Formula & Symmetry & Case & Theory & Average isomer shift relative to Ru metal [mm/s] \\
\hline
Y3Mn2Ru4 & P-1 & 99Ru Mössbauer spectrum & r²SCAN & 0.10 \\
Sc2NiRu5B2 & P4/mbm & 99Ru Mössbauer spectrum & r²SCAN & -0.13 \\